Calculated properties

Crystal  Symmetry  Method  Result
NbCd$_3$  No. 221  DFT (PBEsol)  unit-cell volume (Z = 1) 75.89 Å³
TaVMoRu  No. 99  r2SCAN+SOC  cell volume 60.20 Å³; number of atoms in the cell 4
Rb$_4$CuAgP$_2$  No. 8  PET-OMat-S (machine-learned potential)  unit cell volume 1512 Å³; number of atoms in the cell 48
RuCo$_4$  No. 87  DFT (PBEsol)  volume of the unit cell (Z = 2) 107.3 Å³; volume per atom 10.73 Å³
SnO$_2$  No. 180  PET-OMAD-S+D3(BJ) (machine-learned potential)  volume of the conventional unit cell 199.2 Å³; number of formula units Z 3
Tl  Im-3m  r2SCAN meta-GGA  unit cell volume 60.18 Å³; number of atoms in the cell 2
Sr$_2$Ga  No. 62  r2SCAN meta-GGA  unit-cell volume (Z = 4) 430.9 Å³
Mo$_4$C$_3$Si  No. 25  MS-PBEl  unit cell volume 92.12 Å³; number of atoms in the cell 8; volume per atom 11.51 Å³
MoTaGe2Si2  Amm2, No. 38  TM  cell volume V 174.7 Å³; number of atoms in the cell 12
CoPd$_2$Au  No. 166  r2SCAN meta-GGA  unit-cell volume (hexagonal axes, Z = 3) 177.7 Å³
RbFe$_4$SbO$_7$  No. 186  PBE+U  conventional cell volume 359.3 Å³; number of formula units Z 2; volume per atom 13.82 Å³
MoNi4  I4/m  SevenNet-0 (machine-learned potential)  unit cell volume 117.1 Å³; number of formula units Z 2